Calculated properties

| Crystal | Space group | System | Functional | Remark | Result |
|---|---|---|---|---|---|
| tetragonal NbVO₅ | P4/nmm, tetragonal | n-type carriers | r2SCAN + spin-orbit coupling | - | thermopower at 600 K for a doping level of 1e+18 cm⁻³ -667 μV/K; thermopower at 600 K for a doping level of 1e+19 cm⁻³ -469 μV/K; thermopower at 600 K for a doping level of 1e+20 cm⁻³ -272 μV/K; thermopower at 600 K for a doping level of 1e+21 cm⁻³ -90 μV/K |
| beta-Ca2SiO4 | P21/c | Si 2p core level, reference: silicon, in space group 227 | r2SCAN meta-GGA | - | core-level binding energy referenced to the VBM 98.96 eV; XPS chemical shift 0.17 eV; core-level shift in the initial-state approximation -2.00 eV; relaxation contribution to the binding energy shift 2.17 eV |
| Ba3Hf2O7 | I4/mmm | interstitial Ba, in the growth that favours it most | r2SCAN with HSE06 band edges | - | formation energy (charge 0, Fermi level at VBM) 6.32 eV |
| cubic CaCu₃Pt₄O₁₂ | Im3̄, cubic | - | r2SCAN meta-GGA | - | Θ_CW -37 K |
| orthorhombic tungsten diphosphide (WP₂) | Cmc2₁, orthorhombic | mobile holes (h⁺) | HSE06 + spin-orbit coupling | - | thermopower at room temperature for a doping level of 1e+18 cm⁻³ 3 μV/K; thermopower at room temperature for a doping level of 1e+19 cm⁻³ 3 μV/K; thermopower at room temperature for a doping level of 1e+20 cm⁻³ 3 μV/K; thermopower at room temperature for a doping level of 1e+21 cm⁻³ 2 μV/K |
| rhombohedral YRh₂Pt | R3̄m, rhombohedral | - | r2SCAN meta-GGA | - | main component V_zz of the EFG tensor at Rh -4.01 ×10²¹ V/m²; η of the EFG at Rh 0.63 |
| eringaite (calcium scandium silicate) | - | neutral vacancy on the Ca sublattice, Ca-rich chemical potentials | r2SCAN meta-GGA | - | formation energy E_f 10.71 eV |
| KMnSe2 | R-3m | - | r2SCAN meta-GGA | - | total magnetic moment per atom 0.00 μB/atom |
| PdRuSi2 | P4mm | on the lattice of NiPdSi2 | r2SCAN meta-GGA | - | DOS within ~0.2 eV of E_F 0.568 states/eV per atom; mean Fermi velocity ⟨v_F⟩ 2.663 10⁵ m/s |
| triclinic NaSCN·2H₂O | P1̄, triclinic | - | HSE06 hybrid DFT | - | theoretical band gap E_g 5.64 eV |
| pyrite-type zinc diselenide | - | - | r2SCAN meta-GGA | - | modulus of rigidity 30 GPa; elastic modulus (E) 79 GPa |
| tetragonal BeCdO₂ | P4̄m2, tetragonal | - | r2SCAN meta-GGA | without LO-TO splitting | highest phonon wavenumber at q = 0 (without LO–TO splitting) 714 cm^-1 |
| Ga2Sb2SeSTe4 | P2/m | - | HSE06+D3(BJ) | - | G_VRH 20.28 GPa; polycrystalline Young's modulus (Hill) 52.53 GPa; Voigt-Reuss-Hill Poisson ratio ν_VRH 0.295 |
| triclinic C₁₇H₁₃ClCuN₄O₄ | P1̄, triclinic | - | r2SCAN+rVV10 | - | depth of the opposite-spin VBM below the overall VBM 0.16 eV; absolute difference between majority- and minority-spin CBM energies 0.08 eV |
| cubic Co₆BPb₂ | Fm3̄m, cubic | - | r2SCAN meta-GGA | - | DOS within ~0.4 eV of E_F 0.683 states/eV per atom; spin polarisation in the vicinity of the Fermi level -54.86 %; largest local spin magnetic moment μ_spin 1.686 Bohr magnetons |
| monoclinic hexavanadium tridecaoxide (V₆O₁₃) | C2/m, monoclinic | - | r2SCAN+U | - | current spin polarisation P 100 % |
| RaP3 | P21/c | - | r2SCAN+rVV10 | - | hull distance 0.0 meV/atom; energy of cohesion 3.86 eV atom⁻¹; ρ_calc 5.04 g/cc; formation energy with SOC -0.782 eV atom⁻¹ |
| tetragonal YRhGa₄Al | P4/mmm, tetragonal | - | r2SCAN meta-GGA | - | bulk modulus B_0 98 GPa |
| trigonal Mg₃Cu₂ | P3̄m1, trigonal | - | r2SCAN meta-GGA | - | ε_2 at 3 eV excluding the intraband (Drude) term 6.7; ε_2 at 5 eV excluding the intraband (Drude) term 2.4 |
| cubic Ga₈BiAs₇ | F4̄3m, cubic | - | HSE06 hybrid DFT | - | theoretical band gap E_g 0.57 eV |
| LaRhNiSi2 | I-4m2 | - | PBEsol+DMFT | - | highest long-lived on-site d-electron moment in the paramagnetic (PM) phase 0.137 Bohr magnetons; maximum equal-time d-shell moment 1.179 Bohr magnetons |
| tetragonal SrAgLiSi₂ | I4̄m2, tetragonal | - | r2SCAN meta-GGA | - | mean atomic volume 20.1 Å^3/atom |
| tetragonal Ca₂La₄Sb₃O₂ | I4/mmm, tetragonal | - | r2SCAN+rVV10 | - | mean net atomic charge of Ca from Bader analysis 1.47 e; mean net atomic charge of La from Bader analysis 1.41 e; mean net atomic charge of Sb from Bader analysis -1.90 e; mean net atomic charge of O from Bader analysis -1.45 e |
| tetragonal Ba₃Si₄(100) slab | P4₂/mnm, tetragonal | Si-terminated, with 3 Si, Ba and 4 Ba beneath, from the bulk band edges | r2SCAN meta-GGA | - | surface electron affinity (EA) 3.68 eV |
| Fm-3m Au(100) on Cmce BaSiN2(010), fit 2 | - | - | r2SCAN+rVV10 | this method failed a lab check: work of separation | interface separation energy 0.904 J/m² |
| RbMgCrCl6 | P312 | - | r2SCAN+U+rVV10 | - | hole effective density of states (Nv) at room temperature 3.3e+20 cm^-3; valence-band separation E_v1 − E_v2 within the VBM spin channel 0.07 eV; separation of the valence-band edges of the two spin channels 0.36 eV |
| rhombohedral KZn₄P₃ | R3̄m, rhombohedral | substitutional Ni impurity at the Zn site, Wyckoff 6c, x = 0, y = 0, z = 0.2 | DD-RSH-CAM | - | transition level ε(-/0) measured from the VBM 0.94 eV; transition level ε(-/0) measured down from the CBM 0.47 eV |
| orthorhombic CrCm₂N₄ | Pnma, orthorhombic | - | r2SCAN meta-GGA | - | number of electrons in occupied 2p states per N atom 3.9; VBM-referenced center of mass of the occupied N 2p partial DOS -2.87 eV |
| TiTe₂(0001) (P3̄m1)/SrPd₅(101̄0) (P6/mmm) | - | - | r2SCAN+rVV10 | - | interface separation energy 1.61 J/m²; minimum interfacial distance 2.59 Å; interfacial contact potential -0.226 eV |
| monoclinic Cu₂HgGeTe₃S(100) slab | Cm, monoclinic | terminated by 3 Te, with S beneath | r2SCAN+rVV10 | - | vacuum work function 5.67 eV |
| tetragonal Sr₂MgAu₃Ga₄ | P4̄m2, tetragonal | - | r2SCAN meta-GGA | - | optical reflectivity R at 450 nm 53 %; optical reflectivity R at 550 nm 66 %; optical reflectivity R at 633 nm 64 %; optical reflectivity R at 650 nm 62 % |
| Mn2Sn3O8 | C2/m | (110) surface, ending in O over O and Mn | r2SCAN+U | - | change in distance of the outermost O atoms from the slab midplane on relaxation 0.08 Å |